PBE+D3 gives a sheet of CuI in P3m1 (1 layer) a cleavage energy of 0.31 J/m².

vdW-DF-cx gives a 2D sheet of OSn in No. 57 (number of layers: 2) a cleavage energy of 0.49 J/m².